First-principles data

crystal; symmetry; method; result; measured
Zr3C2As2; P-3m1; DFT (r2SCAN); compression modulus 160 GPa; -
GaAgSiSe₄; I-4, #82; r2SCAN+rVV10; "shear modulus of elasticity 20.5 GPa; Young's modulus E 52.8 GPa; Poisson's ratio σ 0.29; crystallographic density Dx 5.11 g/cm^3; bulk modulus 40.9 GPa; universal anisotropic index 1.2"; GaAgSiSe4 (orthorhombic): density 5.003 g/cm³ (180 K, calculated from X-ray cell)